Formula	Space group	Theory	Frequency of the highest optical mode at q = 0 neglecting LO–TO splitting [cm^-1]	min. optical phonon freq. [cm^-1]	Vibrational frequency of potassium moving in phase with its own copies [cm^-1]
orthorhombic KAu2Bi	Cmcm	r²SCAN+rVV10	154	3	101